DFT results

DFT (r2SCAN) gives LaPb2F11 (Ibam) a cell volume V of 916.7 Å³ and a number of formula units Z of 4.
r2SCAN+D3(BJ)-ATM gives Li4ClF3 (Pm-3m) a unit cell volume (Z = 1) of 83.00 Å³ and a volume per atom of 10.38 Å³.
DFT (LDA) gives Pt3Ir6ZrHf2 (C2/m) a unit cell volume of 359.0 Å³, a number of atoms in the cell of 24 and a volume per atom of 14.96 Å³.
r2SCAN+D3(BJ)-ATM+SOC predicts that Hf2ZrNbN4 (P-6m2) has a conventional cell volume of 91.12 Å³, a number of atoms in the cell of 8 and a volume per atom of 11.39 Å³.
DFT (r2SCAN) predicts that RhY2Ge6 (Cmce) has a volume of the conventional unit cell (Z = 8) of 1418 Å³.
DFT (r2SCAN) predicts that Ba4Sr2Y3Sb3O18 (P1) has a unit cell volume of 441.3 Å³ and a number of atoms in the cell of 30.
PBEsol+D3(BJ) predicts that β-beryllium nitride has a cell volume (Z = 2) of 67.35 Å³ and a volume per atom of 6.735 Å³.
r2SCAN+D3(BJ)-ATM+SOC predicts that CaCu2GeTe4 (I-42m) has a volume of the conventional unit cell (Z = 2) of 478.8 Å³.